Formula	Space group	Method	Result
tetragonal Ga2CuIr2MnTi2	P-4m2	r2SCAN meta-GGA	nearest neighbours (Ti–Cu) 2.62 Å; nearest neighbours (Ti–Ir) 2.62 Å; nearest neighbours (Ir–Ga) 2.63 Å; nearest neighbours (Mn–Ga) 2.67 Å
tetragonal MnHg2Cs2Cl4	I4/mmm	r²SCAN+rVV10	nearest neighbours (Mn–Cl) 2.46 Å; nearest neighbours (Hg–Mn) 2.88 Å; nearest neighbours (Cs–Cl) 3.54 Å
monoclinic SrSbO2F	P21/m	r2SCAN meta-GGA	nearest neighbours (Sb–O) 1.92 Å; nearest neighbours (Sr–F) 2.42 Å
Ag3Hg2In3Te8	P-4	r²SCAN+rVV10	nearest neighbours (Ag–Te) 2.77 Å; nearest neighbours (In–Te) 2.80 Å; nearest neighbours (Hg–Te) 2.82 Å
cubic In5La3O12	Ia-3d	r2SCAN meta-GGA	nearest neighbours (In–O) 2.05 Å; nearest neighbours (La–O) 2.52 Å
K2PdI2Br2	Pmm2	r²SCAN+rVV10	nearest neighbours (Pd–Br) 2.50 Å; nearest neighbours (Pd–I) 2.60 Å; nearest neighbours (K–Br) 3.34 Å
KNiBr3	Pnma	r²SCAN+U+rVV10	nearest neighbours (Ni–Br) 2.49 Å; nearest neighbours (K–Br) 3.27 Å
monoclinic Cr5GaS8	Cm	r2SCAN meta-GGA	nearest neighbours (Cr–S) 2.34 Å; nearest neighbours (Ga–S) 2.91 Å